rock-salt ZnS [Fm$\bar{3}$m] by PBEsol => unit-cell volume (8 atoms) 126.6 Å³, volume per atom 15.82 Å³
V$_2$SSe$_3$ [P3m1] by LDA (remark: doubtful) => volume of the conventional unit cell 108.7 Å³, number of formula units Z 1
bcc Nb by r²SCAN => unit-cell volume (2 atoms) 36.57 Å³
α-VAg$_3$O$_4$ by RPBE => volume of the conventional unit cell (Z = 4) 572.5 Å³, volume per atom 17.89 Å³